Simulation summary

Formula & Space group & Method & Net moment per formula unit [μB] \\
\hline
monoclinic Cs₂Y₂NpSe₆ & C2/m & r2SCAN+rVV10 & 0.00 \\
tetragonal LaYScAlO₆ & P4₂ & r²SCAN & 0.00 \\